r2SCAN meta-GGA predicts that BiGa3La2Pt4 [P-4m2] has an avg. Bader vol. (La) of 21.7 Å^3, an avg. Bader vol. (Pt) of 24.6 Å^3, an avg. Bader vol. (Ga) of 14.5 Å^3 and an avg. Bader vol. (Bi) of 23.0 Å^3.

r2SCAN meta-GGA gives IrPTi [Pnma] an avg. Bader vol. (Ti) of 9.5 Å^3, an avg. Bader vol. (Ir) of 17.7 Å^3 and an avg. Bader vol. (P) of 14.4 Å^3.

r2SCAN meta-GGA predicts that Mo6TaV [Cmmm] has an avg. Bader vol. (Ta) of 14.9 Å^3, an avg. Bader vol. (V) of 10.9 Å^3 and an avg. Bader vol. (Mo) of 16.5 Å^3.

r2SCAN meta-GGA predicts that P5V2 [Pnma] has an avg. Bader vol. (V) of 9.0 Å^3 and an avg. Bader vol. (P) of 15.9 Å^3.

r2SCAN meta-GGA predicts that In3Mg2Sn [Fmmm] has an avg. Bader vol. (Mg) of 7.8 Å^3, an avg. Bader vol. (In) of 31.4 Å^3 and an avg. Bader vol. (Sn) of 36.3 Å^3.

r2SCAN meta-GGA predicts that AgNi3Si4Y2 [P-4m2] has an avg. Bader vol. (Y) of 14.5 Å^3, an avg. Bader vol. (Ni) of 15.0 Å^3, an avg. Bader vol. (Ag) of 18.3 Å^3 and an avg. Bader vol. (Si) of 15.7 Å^3.

r2SCAN meta-GGA gives CuTaF6 [I4/m] an avg. Bader vol. (Cu) of 12.0 Å^3, an avg. Bader vol. (Ta) of 8.9 Å^3 and an avg. Bader vol. (F) of 15.9 Å^3.

r2SCAN meta-GGA predicts that CoCr4InSe8 [F-43m] has an avg. Bader vol. (Co) of 15.4 Å^3, an avg. Bader vol. (In) of 20.8 Å^3, an avg. Bader vol. (Cr) of 10.9 Å^3 and an avg. Bader vol. (Se) of 27.8 Å^3.

r2SCAN+rVV10 predicts that C11H17ClPd [P-1] has an avg. Bader vol. (Pd) of 19.0 Å^3, an avg. Bader vol. (C) of 8.3 Å^3, an avg. Bader vol. (H) of 6.5 Å^3 and an avg. Bader vol. (Cl) of 27.9 Å^3.

r2SCAN meta-GGA gives Al4Fe5Si [P4/mmm] an avg. Bader vol. (Fe) of 16.3 Å^3, an avg. Bader vol. (Al) of 6.9 Å^3 and an avg. Bader vol. (Si) of 10.4 Å^3.

r2SCAN meta-GGA gives ScZrAl4 [F-43m] an avg. Bader vol. (Sc) of 12.3 Å^3, an avg. Bader vol. (Zr) of 18.4 Å^3 and an avg. Bader vol. (Al) of 18.9 Å^3.

r2SCAN+rVV10 gives C4H5EuN2O7S [P21/c] an avg. Bader vol. (Eu) of 14.7 Å^3, an avg. Bader vol. (C) of 7.9 Å^3, an avg. Bader vol. (O) of 16.1 Å^3, an avg. Bader vol. (N) of 13.9 Å^3, an avg. Bader vol. (H) of 3.5 Å^3 and an avg. Bader vol. (S) of 3.5 Å^3.

r2SCAN+rVV10 predicts that C9H11NO4S [P21] has an avg. Bader vol. (C) of 10.0 Å^3, an avg. Bader vol. (H) of 6.1 Å^3, an avg. Bader vol. (O) of 16.2 Å^3, an avg. Bader vol. (N) of 12.7 Å^3 and an avg. Bader vol. (S) of 5.5 Å^3.

r2SCAN meta-GGA predicts that AlCa2Ru2 [Immm] has an avg. Bader vol. (Ca) of 14.4 Å^3, an avg. Bader vol. (Ru) of 30.9 Å^3 and an avg. Bader vol. (Al) of 13.8 Å^3.

r2SCAN meta-GGA gives Nb2NiSi2 [C2/m] an avg. Bader vol. (Nb) of 14.4 Å^3, an avg. Bader vol. (Ni) of 13.0 Å^3 and an avg. Bader vol. (Si) of 14.6 Å^3.

r2SCAN+rVV10 predicts that C33H34BLiN2O6 [P1] has an avg. Bader vol. (Li) of 3.0 Å^3, an avg. Bader vol. (B) of 1.5 Å^3, an avg. Bader vol. (C) of 10.3 Å^3, an avg. Bader vol. (O) of 16.0 Å^3, an avg. Bader vol. (N) of 11.6 Å^3 and an avg. Bader vol. (H) of 6.7 Å^3.

r2SCAN meta-GGA predicts that chromium aluminium carbide MAX phase [P63/mmc] has an avg. Bader vol. (Cr) of 11.1 Å^3, an avg. Bader vol. (Al) of 13.4 Å^3 and an avg. Bader vol. (C) of 9.4 Å^3.

r2SCAN meta-GGA predicts that BaMgPt2Si2 [P-3m1] has an avg. Bader vol. (Ba) of 27.2 Å^3, an avg. Bader vol. (Mg) of 5.2 Å^3, an avg. Bader vol. (Pt) of 27.9 Å^3 and an avg. Bader vol. (Si) of 17.3 Å^3.

r2SCAN meta-GGA predicts that Fe5Ni [Cmmm] has an avg. Bader vol. (Fe) of 11.5 Å^3 and an avg. Bader vol. (Ni) of 12.4 Å^3.

r2SCAN meta-GGA predicts that La2Pd2Cu [Immm] has an avg. Bader vol. (La) of 22.9 Å^3, an avg. Bader vol. (Pd) of 23.1 Å^3 and an avg. Bader vol. (Cu) of 19.3 Å^3.

r2SCAN meta-GGA gives AlNi4Zr [F-43m] an avg. Bader vol. (Zr) of 13.0 Å^3, an avg. Bader vol. (Ni) of 13.2 Å^3 and an avg. Bader vol. (Al) of 10.5 Å^3.

r2SCAN meta-GGA predicts that AlTi2 [Pnma] has an avg. Bader vol. (Ti) of 14.3 Å^3 and an avg. Bader vol. (Al) of 21.3 Å^3.

r2SCAN meta-GGA gives ScV2 [I4/mmm] an avg. Bader vol. (Sc) of 12.8 Å^3 and an avg. Bader vol. (V) of 19.7 Å^3.

r2SCAN+rVV10 gives P11Rb [P21/m] an avg. Bader vol. (Rb) of 28.2 Å^3 and an avg. Bader vol. (P) of 23.2 Å^3.

r2SCAN meta-GGA predicts that HfZrIrPd [F-43m] has an avg. Bader vol. (Hf) of 13.5 Å^3, an avg. Bader vol. (Zr) of 13.2 Å^3, an avg. Bader vol. (Ir) of 25.2 Å^3 and an avg. Bader vol. (Pd) of 19.9 Å^3.

r2SCAN+rVV10 predicts that C11H12N2O3S [P-1] has an avg. Bader vol. (C) of 9.1 Å^3, an avg. Bader vol. (H) of 5.1 Å^3, an avg. Bader vol. (O) of 17.9 Å^3, an avg. Bader vol. (N) of 13.2 Å^3 and an avg. Bader vol. (S) of 29.3 Å^3.

r2SCAN meta-GGA predicts that Al7Ca3Pt4 [C2/m] has an avg. Bader vol. (Ca) of 12.9 Å^3, an avg. Bader vol. (Pt) of 36.0 Å^3 and an avg. Bader vol. (Al) of 10.8 Å^3.

r2SCAN meta-GGA predicts that As4O20Zr3 [P-1] has an avg. Bader vol. (Zr) of 10.4 Å^3, an avg. Bader vol. (As) of 7.7 Å^3 and an avg. Bader vol. (O) of 17.4 Å^3.

r2SCAN meta-GGA gives B7MnTb3 [Cmcm] an avg. Bader vol. (Tb) of 15.1 Å^3, an avg. Bader vol. (Mn) of 10.1 Å^3 and an avg. Bader vol. (B) of 10.3 Å^3.

r2SCAN meta-GGA gives Ag5Au2In [Pbam] an avg. Bader vol. (Ag) of 16.9 Å^3, an avg. Bader vol. (Au) of 20.6 Å^3 and an avg. Bader vol. (In) of 16.9 Å^3.

r2SCAN meta-GGA predicts that In5Sn4Sr2 [C2/m] has an avg. Bader vol. (Sr) of 21.6 Å^3, an avg. Bader vol. (In) of 28.4 Å^3 and an avg. Bader vol. (Sn) of 34.8 Å^3.

r2SCAN meta-GGA predicts that Hf2NiSi2 [C2/m] has an avg. Bader vol. (Hf) of 14.2 Å^3, an avg. Bader vol. (Ni) of 14.0 Å^3 and an avg. Bader vol. (Si) of 17.4 Å^3.